Calculations on η2-CuAl in C2/m with DFT-r2SCAN yield a thermal expansion at 300 K (a) of 12.9 ppm/K, a thermal expansion at 300 K (b) of 13.0 ppm/K and a thermal expansion at 300 K (c) of 12.7 ppm/K. Experimentally, it has a linear thermal expansion coefficient of 11.9 10⁻⁶/K.

Calculations on LuMgPO in R-3m with DFT-PBEsol yield a lowest optical phonon at the zone centre (negative if imaginary) of 84.66 cm⁻¹, a mean electronic relative permittivity of 7.078, a long-wavelength refractive index (mean over directions) of 2.660 and a birefringence (extraordinary less ordinary index) of 0.063.

With r²SCAN+rVV10, we obtain for ML arsenene/Td-WTe2 a unrelaxed work of separation of 0.265 J/m², a spacing of 3.24 Å, a work function of the contact of 4.71 eV and a change of vacuum level on adding the sheet of 0.0595 eV.

Calculations on a Va_As center in Li2Ba2SbAs in P-6m2 with r²SCAN+rVV10 with HSE06 band edges yield a unpaired electrons (charge +2) of 1, a unpaired electrons (charge +1) of 0.00 and a unpaired electrons (charge 0) of 1.

Calculations on Ni2GaSb in P-6m2 with DFT (LDA) yield a volume of 15 Å³ per atom.

Calculations on In2P2S2Te3Se3 in P1 with r²SCAN+D4 (remark: doubtful) yield a mean electronic relative permittivity of 7.062 and a long-wavelength refractive index (mean over directions) of 2.657.

With DFT-r2SCAN, we obtain for the (100) face of half-Heusler ZrPtSn (Pt-terminated, with ZrSn beneath) a work function of 4.2 eV.

Calculations on MnCoCdSi in P4mm (+2.4% biaxial strain in the (100) plane) with PET-OMat-S (machine-learned potential) yield an energy relative to the unstrained cell of 10.42 meV/atom and a mean in-plane stress, positive in tension of 4.909 GPa.

Calculations on Pb5Bi2S8 in C2/m with DFT-r2SCAN yield a volume of 27 Å³ per atom.

Calculations on Ca2Pt2Ge3 in Cmcm with DFT-r2SCAN yield an electrons per atom (filled shells, Pt 5d) of 9.1, a band centre from the Fermi level (filled shells, Pt 5d) of -3.46 eV, an electrons per atom (filled shells, Ge 4s) of 1.5, a band centre from the Fermi level (filled shells, Ge 4s) of -9.05 eV, an electrons per atom (filled shells, Ge 4p) of 3.2 and a band centre from the Fermi level (filled shells, Ge 4p) of -3.33 eV.

Calculations on Ba3InB9O18 in P63/m with r²SCAN + spin-orbit coupling yield a valence spin splitting of 0.00 meV, a valence spin splitting coefficient α of 0.00 eV Å, a conduction spin splitting of 0.00 meV and a conduction spin splitting coefficient α of 0.00 eV Å.

With DFT-r2SCAN, we obtain for KBe4P3 in P4/mmm a field gradient Vzz (K) of -1.11 ×10²¹ V/m², a field gradient's asymmetry (K) of 0.00, a quadrupole coupling size (K) of 1.62 MHz, a highest NQR line (K) of 0.810 MHz, a field gradient Vzz (Be) of -0.46 ×10²¹ V/m² and a field gradient's asymmetry (Be) of 0.56.

With DFT-HSE06, we obtain for B4P2NSb in P-4m2 a lowest optical phonon at the zone centre (negative if imaginary) of -209.9 cm⁻¹.

With r²SCAN+rVV10 with HSE06 band edges, we obtain for a S_i center in As2Se2S in C2/m (in the growth that favours it most) (remark: further charges may be stable) a formation energy with Fermi level in mid gap of 0.84 eV.

Calculations on the 6H-SiC(000-1)–Ti interface with DFT-r2SCAN yield an interface energy of -1.50 J/m².

Calculations on Sc4CSe2 in Cmmm with DFT-r2SCAN (remark: metallic, and in good metals electrons carry most of the heat) yield a bulk over shear modulus of 1.37, a longitudinal sound speed of 5.83 km/s, a transverse sound speed of 3.55 km/s, a mean sound speed of 3.92 km/s, a Debye temperature of 425 K and a minimum lattice thermal conductivity of 0.95 W/(m K).